Task: estimate the r2SCAN + spin-orbit coupling result for conduction electrons in KAlTe2 in I4/mcm.
Answer: Seebeck coefficient α for a doping density of 1e+18/cm³ at 300 K -360 μV/K, Seebeck coefficient α for a doping density of 1e+19/cm³ at 300 K -175 μV/K and Seebeck coefficient α for a doping density of 1e+20/cm³ at 300 K -55 μV/K

Q: What does r2SCAN + spin-orbit coupling give for holes in ZnZrNb2O8 in P2?
A: The Seebeck coefficient α for a doping density of 1e+18/cm³ at 300 K is 713 μV/K, the Seebeck coefficient α for a doping density of 1e+19/cm³ at 300 K is 515 μV/K, the Seebeck coefficient α for a doping density of 1e+20/cm³ at 300 K is 319 μV/K and the Seebeck coefficient α for a doping density of 1e+21/cm³ at 300 K is 142 μV/K.

Task: estimate the r2SCAN + spin-orbit coupling result for electrons in CaGa2O4 in Pna21.
Answer: Seebeck coefficient α for a doping density of 1e+18/cm³ at 300 K -366 μV/K, Seebeck coefficient α for a doping density of 1e+19/cm³ at 300 K -180 μV/K and Seebeck coefficient α for a doping density of 1e+20/cm³ at 300 K -53 μV/K

Task: estimate the HSE06 result for conduction electrons in LiHoS2 in R-3m.
Answer: Seebeck coefficient α for a doping density of 1e+18/cm³ at 300 K -508 μV/K, Seebeck coefficient α for a doping density of 1e+19/cm³ at 300 K -312 μV/K, Seebeck coefficient α for a doping density of 1e+20/cm³ at 300 K -134 μV/K and Seebeck coefficient α for a doping density of 1e+21/cm³ at 300 K -35 μV/K

Task: estimate the HSE06 + spin-orbit coupling result for holes in Ca3BiAs in Pmmn.
Answer: Seebeck coefficient α for a doping density of 1e+18/cm³ at 300 K 481 μV/K, Seebeck coefficient α for a doping density of 1e+19/cm³ at 300 K 288 μV/K, Seebeck coefficient α for a doping density of 1e+20/cm³ at 300 K 120 μV/K and Seebeck coefficient α for a doping density of 1e+21/cm³ at 300 K 27 μV/K

Task: estimate the HSE06 + spin-orbit coupling result for conduction electrons in ordered Ga0.25Al0.75N in Pmn21.
Answer: Seebeck coefficient α for a doping density of 1e+18/cm³ at 300 K -337 μV/K, Seebeck coefficient α for a doping density of 1e+19/cm³ at 300 K -154 μV/K and Seebeck coefficient α for a doping density of 1e+20/cm³ at 300 K -42 μV/K

Q: What does HSE06 + spin-orbit coupling give for conduction electrons in perovskite barium hafnium sulfide?
A: The Seebeck coefficient α for a doping density of 1e+18/cm³ at 300 K is -426 μV/K, the Seebeck coefficient α for a doping density of 1e+19/cm³ at 300 K is -249 μV/K, the Seebeck coefficient α for a doping density of 1e+20/cm³ at 300 K is -133 μV/K and the Seebeck coefficient α for a doping density of 1e+21/cm³ at 300 K is -40 μV/K.

Task: estimate the HSE06 + spin-orbit coupling result for electrons in YCuW2O8 in P-1.
Answer: Seebeck coefficient α for a doping density of 1e+18/cm³ at 300 K -622 μV/K, Seebeck coefficient α for a doping density of 1e+19/cm³ at 300 K -424 μV/K, Seebeck coefficient α for a doping density of 1e+20/cm³ at 300 K -230 μV/K and Seebeck coefficient α for a doping density of 1e+21/cm³ at 300 K -74 μV/K

Task: estimate the r2SCAN + spin-orbit coupling result for conduction electrons in CsCl-type ScRh (remark: The undoped crystal's own electrons and holes change the coefficient by 10 μV/K or more up to 10²¹ per cm³ at 300 K, up to 10²¹ at 600 K and up to 10²¹ at 900 K, and the second set's often at heavier doping and lower temperature too. Those values hang on the overlap, and on giving electrons and holes the same relaxation time).
Answer: Seebeck coefficient α for a doping density of 1e+18/cm³ at 300 K -2 μV/K, Seebeck coefficient α for a doping density of 1e+19/cm³ at 300 K -2 μV/K, Seebeck coefficient α for a doping density of 1e+20/cm³ at 300 K -3 μV/K and Seebeck coefficient α for a doping density of 1e+21/cm³ at 300 K -4 μV/K

Task: estimate the r2SCAN + spin-orbit coupling result for holes in NaGaGe2O6 clinopyroxene.
Answer: Seebeck coefficient α for a doping density of 1e+18/cm³ at 300 K 675 μV/K, Seebeck coefficient α for a doping density of 1e+19/cm³ at 300 K 478 μV/K, Seebeck coefficient α for a doping density of 1e+20/cm³ at 300 K 284 μV/K and Seebeck coefficient α for a doping density of 1e+21/cm³ at 300 K 132 μV/K

Q: What does r2SCAN + spin-orbit coupling give for conduction electrons in silver(I) fluoride in Pm-3m (remark: The undoped crystal's own electrons and holes change the coefficient by 10 μV/K or more up to 10¹⁹ per cm³ at 300 K, up to 10²⁰ at 600 K and up to 10²⁰ at 900 K, and the second set's often at heavier doping and lower temperature too. Those values hang on the overlap, and on giving electrons and holes the same relaxation time. r2SCAN can close a real gap. HSE06 gives these bands a gap of 1.18 eV)?
A: The Seebeck coefficient α for a doping density of 1e+18/cm³ at 300 K is -24 μV/K, the Seebeck coefficient α for a doping density of 1e+19/cm³ at 300 K is -28 μV/K and the Seebeck coefficient α for a doping density of 1e+20/cm³ at 300 K is -44 μV/K.

Q: What does r2SCAN + spin-orbit coupling give for conduction electrons in CuCd2GaSe4 in I-42m (remark: The undoped crystal's own electrons and holes change the coefficient by 10 μV/K or more up to 10¹⁸ per cm³ at 900 K, and the second set's often at heavier doping and lower temperature too. Those values hang on the gap, and on giving electrons and holes the same relaxation time. r2SCAN usually makes a gap too narrow. HSE06 gives these bands a gap of 1.29 eV)?
A: The Seebeck coefficient α for a doping density of 1e+18/cm³ at 300 K is -185 μV/K and the Seebeck coefficient α for a doping density of 1e+19/cm³ at 300 K is -61 μV/K.

Q: What does HSE06 + spin-orbit coupling give for holes in GaAl2N3 in Cc?
A: The Seebeck coefficient α for a doping density of 1e+18/cm³ at 300 K is 698 μV/K, the Seebeck coefficient α for a doping density of 1e+19/cm³ at 300 K is 500 μV/K, the Seebeck coefficient α for a doping density of 1e+20/cm³ at 300 K is 304 μV/K and the Seebeck coefficient α for a doping density of 1e+21/cm³ at 300 K is 127 μV/K.

Task: estimate the HSE06 + spin-orbit coupling result for holes in sulvanite-type copper tantalum selenide.
Answer: Seebeck coefficient α for a doping density of 1e+18/cm³ at 300 K 528 μV/K, Seebeck coefficient α for a doping density of 1e+19/cm³ at 300 K 333 μV/K, Seebeck coefficient α for a doping density of 1e+20/cm³ at 300 K 162 μV/K and Seebeck coefficient α for a doping density of 1e+21/cm³ at 300 K 61 μV/K

Task: estimate the HSE06 + spin-orbit coupling result for holes in K2NaAlP2 in Ibam.
Answer: Seebeck coefficient α for a doping density of 1e+18/cm³ at 300 K 636 μV/K, Seebeck coefficient α for a doping density of 1e+19/cm³ at 300 K 437 μV/K, Seebeck coefficient α for a doping density of 1e+20/cm³ at 300 K 238 μV/K and Seebeck coefficient α for a doping density of 1e+21/cm³ at 300 K 64 μV/K

Q: What does HSE06 + spin-orbit coupling give for conduction electrons in tribarium tungstate in Fm-3m?
A: The Seebeck coefficient α for a doping density of 1e+18/cm³ at 300 K is -559 μV/K, the Seebeck coefficient α for a doping density of 1e+19/cm³ at 300 K is -362 μV/K, the Seebeck coefficient α for a doping density of 1e+20/cm³ at 300 K is -176 μV/K and the Seebeck coefficient α for a doping density of 1e+21/cm³ at 300 K is -51 μV/K.

Q: What does r2SCAN + spin-orbit coupling give for conduction electrons in monoclinic Sr2CaWO6?
A: The Seebeck coefficient α for a doping density of 1e+18/cm³ at 300 K is -559 μV/K, the Seebeck coefficient α for a doping density of 1e+19/cm³ at 300 K is -365 μV/K, the Seebeck coefficient α for a doping density of 1e+20/cm³ at 300 K is -198 μV/K and the Seebeck coefficient α for a doping density of 1e+21/cm³ at 300 K is -92 μV/K.

Task: estimate the HSE06 + spin-orbit coupling result for conduction electrons in indium metaphosphate in Cc.
Answer: Seebeck coefficient α for a doping density of 1e+18/cm³ at 300 K -424 μV/K, Seebeck coefficient α for a doping density of 1e+19/cm³ at 300 K -232 μV/K and Seebeck coefficient α for a doping density of 1e+20/cm³ at 300 K -79 μV/K

Task: estimate the HSE06 + spin-orbit coupling result for conduction electrons in AlVMoO7 in Pnma.
Answer: Seebeck coefficient α for a doping density of 1e+18/cm³ at 300 K -719 μV/K, Seebeck coefficient α for a doping density of 1e+19/cm³ at 300 K -521 μV/K, Seebeck coefficient α for a doping density of 1e+20/cm³ at 300 K -321 μV/K and Seebeck coefficient α for a doping density of 1e+21/cm³ at 300 K -110 μV/K

Task: estimate the r2SCAN + spin-orbit coupling result for electrons in Ag9BS6 in P1 (remark: The undoped crystal's own electrons and holes change the coefficient by 10 μV/K or more up to 10¹⁸ per cm³ at 900 K, and the second set's often at heavier doping and lower temperature too. Those values hang on the gap, and on giving electrons and holes the same relaxation time. r2SCAN usually makes a gap too narrow. HSE06 gives these bands a gap of 1.17 eV).
Answer: Seebeck coefficient α for a doping density of 1e+18/cm³ at 300 K -268 μV/K, Seebeck coefficient α for a doping density of 1e+19/cm³ at 300 K -105 μV/K and Seebeck coefficient α for a doping density of 1e+20/cm³ at 300 K -30 μV/K

Task: estimate the r2SCAN + spin-orbit coupling result for conduction electrons in magnesium telluride in R3m.
Answer: Seebeck coefficient α for a doping density of 1e+18/cm³ at 300 K -286 μV/K, Seebeck coefficient α for a doping density of 1e+19/cm³ at 300 K -116 μV/K, Seebeck coefficient α for a doping density of 1e+20/cm³ at 300 K -80 μV/K and Seebeck coefficient α for a doping density of 1e+21/cm³ at 300 K -46 μV/K

Q: What does r2SCAN + spin-orbit coupling give for holes in ZnTa2N4 in Fd-3m (remark: The undoped crystal's own electrons and holes change the coefficient by 10 μV/K or more up to 10¹⁸ per cm³ at 600 K and up to 10¹⁹ at 900 K, and the second set's often at heavier doping and lower temperature too. Those values, of which some even have their sign reversed, hang on the gap, and on giving electrons and holes the same relaxation time. r2SCAN usually makes a gap too narrow. HSE06 gives these bands a gap of 1.10 eV)?
A: The Seebeck coefficient α for a doping density of 1e+18/cm³ at 300 K is 464 μV/K, the Seebeck coefficient α for a doping density of 1e+19/cm³ at 300 K is 274 μV/K, the Seebeck coefficient α for a doping density of 1e+20/cm³ at 300 K is 132 μV/K and the Seebeck coefficient α for a doping density of 1e+21/cm³ at 300 K is 74 μV/K.

Task: estimate the HSE06 + spin-orbit coupling result for holes in BaLaCuSe3 in Cmcm.
Answer: Seebeck coefficient α for a doping density of 1e+18/cm³ at 300 K 522 μV/K, Seebeck coefficient α for a doping density of 1e+19/cm³ at 300 K 327 μV/K, Seebeck coefficient α for a doping density of 1e+20/cm³ at 300 K 150 μV/K and Seebeck coefficient α for a doping density of 1e+21/cm³ at 300 K 37 μV/K

Q: What does HSE06 + spin-orbit coupling give for conduction electrons in Sr2IrNbO6 in C2/m?
A: The Seebeck coefficient α for a doping density of 1e+18/cm³ at 300 K is -600 μV/K, the Seebeck coefficient α for a doping density of 1e+19/cm³ at 300 K is -403 μV/K, the Seebeck coefficient α for a doping density of 1e+20/cm³ at 300 K is -215 μV/K and the Seebeck coefficient α for a doping density of 1e+21/cm³ at 300 K is -53 μV/K.

Q: What does HSE06 + spin-orbit coupling give for electrons in BaCaSiS4 in P21/m?
A: The Seebeck coefficient α for a doping density of 1e+18/cm³ at 300 K is -466 μV/K, the Seebeck coefficient α for a doping density of 1e+19/cm³ at 300 K is -271 μV/K, the Seebeck coefficient α for a doping density of 1e+20/cm³ at 300 K is -103 μV/K and the Seebeck coefficient α for a doping density of 1e+21/cm³ at 300 K is -27 μV/K.

Q: What does r2SCAN + spin-orbit coupling give for conduction electrons in Sr8CaP6 in R-3 (remark: The undoped crystal's own electrons and holes change the coefficient by 10 μV/K or more up to 10¹⁸ per cm³ at 900 K, and the second set's often at heavier doping and lower temperature too. Those values hang on the gap, and on giving electrons and holes the same relaxation time. r2SCAN usually makes a gap too narrow. HSE06 gives these bands a gap of 1.23 eV)?
A: The Seebeck coefficient α for a doping density of 1e+18/cm³ at 300 K is -452 μV/K, the Seebeck coefficient α for a doping density of 1e+19/cm³ at 300 K is -259 μV/K, the Seebeck coefficient α for a doping density of 1e+20/cm³ at 300 K is -97 μV/K and the Seebeck coefficient α for a doping density of 1e+21/cm³ at 300 K is -24 μV/K.

Q: What does HSE06 + spin-orbit coupling give for conduction electrons in C10H16Li4N2O10 in P-1 (remark: The electrons are so heavy that they may hop rather than move in bands, which the calculation assumes)?
A: The Seebeck coefficient α for a doping density of 1e+18/cm³ at 300 K is -756 μV/K, the Seebeck coefficient α for a doping density of 1e+19/cm³ at 300 K is -557 μV/K, the Seebeck coefficient α for a doping density of 1e+20/cm³ at 300 K is -358 μV/K and the Seebeck coefficient α for a doping density of 1e+21/cm³ at 300 K is -150 μV/K.

Task: estimate the r2SCAN + spin-orbit coupling result for conduction electrons in dilithium molybdate in R-3 (remark: The electrons are so heavy that they may hop rather than move in bands, which the calculation assumes).
Answer: Seebeck coefficient α for a doping density of 1e+18/cm³ at 300 K -796 μV/K, Seebeck coefficient α for a doping density of 1e+19/cm³ at 300 K -598 μV/K, Seebeck coefficient α for a doping density of 1e+20/cm³ at 300 K -400 μV/K and Seebeck coefficient α for a doping density of 1e+21/cm³ at 300 K -207 μV/K

Task: estimate the HSE06 + spin-orbit coupling result for conduction electrons in monoclinic cobalt diarsenide.
Answer: Seebeck coefficient α for a doping density of 1e+18/cm³ at 300 K -499 μV/K, Seebeck coefficient α for a doping density of 1e+19/cm³ at 300 K -321 μV/K, Seebeck coefficient α for a doping density of 1e+20/cm³ at 300 K -182 μV/K and Seebeck coefficient α for a doping density of 1e+21/cm³ at 300 K -85 μV/K

Task: estimate the HSE06 + spin-orbit coupling result for holes in Ba4P2O in Cmce.
Answer: Seebeck coefficient α for a doping density of 1e+18/cm³ at 300 K 563 μV/K, Seebeck coefficient α for a doping density of 1e+19/cm³ at 300 K 370 μV/K, Seebeck coefficient α for a doping density of 1e+20/cm³ at 300 K 201 μV/K and Seebeck coefficient α for a doping density of 1e+21/cm³ at 300 K 74 μV/K

Task: estimate the HSE06 + spin-orbit coupling result for electrons in CsLiBr2 in P4/nmm.
Answer: Seebeck coefficient α for a doping density of 1e+18/cm³ at 300 K -360 μV/K, Seebeck coefficient α for a doping density of 1e+19/cm³ at 300 K -174 μV/K and Seebeck coefficient α for a doping density of 1e+20/cm³ at 300 K -50 μV/K

Q: What does HSE06 + spin-orbit coupling give for holes in CaIn2 in P63/mmc?
A: The Seebeck coefficient α for a doping density of 1e+18/cm³ at 300 K is -12 μV/K, the Seebeck coefficient α for a doping density of 1e+19/cm³ at 300 K is -12 μV/K, the Seebeck coefficient α for a doping density of 1e+20/cm³ at 300 K is -11 μV/K and the Seebeck coefficient α for a doping density of 1e+21/cm³ at 300 K is 9 μV/K.